First-principles data

crystal; space group; method; result
AcVO3; Imma, orthorhombic; r2SCAN+U; unsigned on-site spin magnetic moment (V, w/ SOC) 1.50 μB
BiNi2InO6; R3, rhombohedral; r2SCAN+U; unsigned on-site spin magnetic moment (Ni, w/ SOC) 1.67 μB
Cs2LiCrI6; P-3m1, trigonal; r2SCAN+U+rVV10; unsigned on-site spin magnetic moment (Cr, w/ SOC) 3.22 μB
BiVS2; P-1, triclinic; r²SCAN; unsigned on-site spin magnetic moment (V, w/ SOC) 1.60 μB